Computed values

crystal & space group & case & functional & remark & maximum zone-center phonon frequency (no LO-TO splitting) [1/cm] \\
\hline
ordered MgTe$_{0.25}$Se$_{0.75}$ & Pm$\bar{3}$m, cubic & biaxially strained by +2% in the (111) plane, cell otherwise fixed & r2SCAN & without LO-TO splitting & 249 \\
PtNbHfS$_6$ & P3m1, trigonal & cell parameters taken from HfTiPtS$_6$ & rVV10 & without LO-TO splitting & 349 \\
Ti3Cu & Fm-3m & - & MACE-MPA-0 (machine-learned potential) & without LO-TO splitting & 193 \\
WC-type TaN & - & ε$_{biax}$ = -1.5% in the (10$\bar{1}$0) plane & r2SCAN & without LO-TO splitting & 584 \\
C49 TiSi$_2$ & - & ε$_{biax}$ = -1% in the (100) plane & SevenNet-0 (machine-learned potential) & without LO-TO splitting & 348 \\
ordered AgAlSe$_{1.5}$Te$_{0.5}$ & C2, monoclinic & - & r2SCAN & without LO-TO splitting & 353 \\
NiCoGe$_4$ & R$\bar{3}$m, rhombohedral & at 2.5 gigapascals & MACE-MPA-0 (machine-learned potential) & without LO-TO splitting & 224 \\
ZnCdKCl$_5$ & C2/c, monoclinic & - & r²SCAN+rVV10 & has imaginary modes; without LO-TO splitting & 328 \\